Crystal	Space group	System	Method	Remark	Result
hexagonal BaTiO3	-	F incorporated on the O sublattice (F_{O}), Wyck. 6h, x/a = 0.52, y/b = 0.04, z/c = 0.25	r2SCAN with HSE06 band edges	further charges may be stable; The perfect crystal gains by a distortion that a defect or a carrier set off in another calculation, so it is probably unstable at 0 K, and these numbers are for the undistorted form; Its formation energy is below zero at every Fermi level, so either the crystal takes up this defect in bulk, or a competing phase that would limit it isn't listed	N_unpaired (q = +1) 0.00; N_unpaired (q = 0) 1
karrooite (MgTi2O5)	Cmcm	F on O's site, site 4c at 0 0.78 0.25	r2SCAN with HSE06 band edges	further charges may be stable	N_unpaired (q = +1) 0.00; N_unpaired (q = 0) 1
CdCON2H4Cl2	#2	S incorporated on the Cl sublattice (S_{Cl}), Wyckoff position 2i (0.19, 0.69, 0.99)	r2SCAN+rVV10 with HSE06 band edges	-	N_unpaired (q = +1) 2; N_unpaired (q = 0) 1; N_unpaired (q = -1) 0.00
Lu2 O5 Zr1	#63	O vacancy (V_{O}), Wyckoff position 8f (0, 0.05, 0.62)	r2SCAN with HSE06 band edges	-	N_unpaired (q = +2) 0.00; N_unpaired (q = +1) 1; N_unpaired (q = 0) 0.00; N_unpaired (q = -1) 1
As2 Ge1 O4	#14	Ga incorporated on the Ge sublattice (Ga_{Ge})	r2SCAN with HSE06 band edges	-	N_unpaired (q = +1) 0.00; N_unpaired (q = 0) 1; N_unpaired (q = -1) 0.00
Be2 Cd1 Se3	#43	interstitial Be (Be_{i})	r2SCAN with HSE06 band edges	-	N_unpaired (q = +2) 0.00; N_unpaired (q = +1) 1; N_unpaired (q = 0) 0.00; N_unpaired (q = -1) 1; N_unpaired (q = -2) 0.00
wurtzite ZnTe	-	Zn antisite on the Te site (Zn_{Te})	r2SCAN+rVV10 with HSE06 band edges	-	N_unpaired (q = +2) 0.00; N_unpaired (q = +1) 1; N_unpaired (q = 0) 0.00; N_unpaired (q = -1) 1; N_unpaired (q = -2) 0.00
TiO2-II	Pbcn	Cr on Ti's site	r2SCAN with HSE06 band edges	-	N_unpaired (q = +2) 0.00; N_unpaired (q = +1) 1; N_unpaired (q = 0) 2; N_unpaired (q = -1) 3